DFT results

DFT-r2SCAN run on wadeite-type K2Si4O9 finished: shear modulus of elasticity = 64.6 GPa, Young's modulus = 160 GPa, Poisson's ratio = 0.24, theoretical density = 3.08 g cm⁻³, inverse volume compressibility = 97.4 GPa, A^U = 0.52; vs experimental value: K2Si4O9 (amorphous): shear modulus 19.35 GPa, Young's modulus 48 GPa; K2Si4O9 (phase not stated): density 2.335 g/cm³
DFT-r2SCAN run on La2Pd2O5 (#84) finished: shear modulus of elasticity = 56.9 GPa, Young's modulus = 151 GPa, Poisson's ratio = 0.33, theoretical density = 7.48 g cm⁻³, inverse volume compressibility = 143 GPa, A^U = 0.51; vs experimental value: density 7.555 g/cm³ (powder, X-ray)
DFT-r2SCAN run on Ca4Pd7Au6 (#229) finished: shear modulus of elasticity = 18.4 GPa, Young's modulus = 52.2 GPa, Poisson's ratio = 0.42, theoretical density = 10.7 g cm⁻³, inverse volume compressibility = 103 GPa, A^U = 0.14
DFT-r2SCAN run on ScZrAu2 (Pm) finished: shear modulus of elasticity = 31.9 GPa, Young's modulus = 88.4 GPa, Poisson's ratio = 0.38, theoretical density = 10.9 g cm⁻³, inverse volume compressibility = 124 GPa, A^U = 13
DFT-r2SCAN run on ScO2 (#71) finished: shear modulus of elasticity = 39.4 GPa, Young's modulus = 108 GPa
DFT-r2SCAN run on NaMgZnAlS4 (#82) finished: shear modulus of elasticity = 20 GPa, Young's modulus = 53 GPa
DFT-r2SCAN run on Ba2MgPd4Ge3 (#115) finished: shear modulus of elasticity = 21.3 GPa, Young's modulus = 58.3 GPa, Poisson's ratio = 0.37, theoretical density = 7.31 g cm⁻³, inverse volume compressibility = 74.7 GPa, A^U = 1.5
DFT-r2SCAN run on La2Ag2O2TeS (P4mm) finished: shear modulus of elasticity = 35.1 GPa, Young's modulus = 90.8 GPa, Poisson's ratio = 0.29, theoretical density = 6.91 g cm⁻³, inverse volume compressibility = 71.3 GPa, A^U = 0.36
DFT-r2SCAN run on ordered Mg1.5Hg0.5Pt (#123) finished: shear modulus of elasticity = 34 GPa, Young's modulus = 90 GPa
r²SCAN+rVV10 run on TaBSe (R-3m) finished: shear modulus of elasticity = 52.8 GPa, Young's modulus = 130 GPa, Poisson's ratio = 0.23, theoretical density = 9.97 g cm⁻³, inverse volume compressibility = 62.0 GPa, A^U = 4.8
r²SCAN+rVV10 run on Sc4Bi3Te (#65) finished: shear modulus of elasticity = 39.6 GPa, Young's modulus = 99.3 GPa, Poisson's ratio = 0.25, theoretical density = 7.36 g cm⁻³, inverse volume compressibility = 66.8 GPa, A^U = 0.99
DFT-r2SCAN run on MgCo4Zn (F-43m) finished: shear modulus of elasticity = 61 GPa, Young's modulus = 161 GPa
DFT-r2SCAN run on Nb2InC (#160) finished: shear modulus of elasticity = 107 GPa, Young's modulus = 265 GPa, Poisson's ratio = 0.24, theoretical density = 8.23 g cm⁻³, inverse volume compressibility = 169 GPa, A^U = 0.12; vs experimental value: Nb2InC (P63/mmc): density 8.3 g/cm³
r²SCAN+rVV10 run on La8AsTe4S3 (#166) finished: shear modulus of elasticity = 37.2 GPa, Young's modulus = 94.6 GPa, Poisson's ratio = 0.27, theoretical density = 6.23 g cm⁻³, inverse volume compressibility = 69.2 GPa, A^U = 2.0
DFT-r2SCAN run on SrLa2Co (R3m) finished: shear modulus of elasticity = 8 GPa, Young's modulus = 21 GPa
DFT-r2SCAN run on ScVB4 (#191) finished: shear modulus of elasticity = 247 GPa, Young's modulus = 551 GPa, Poisson's ratio = 0.12, theoretical density = 4.39 g cm⁻³, inverse volume compressibility = 237 GPa, A^U = 0.12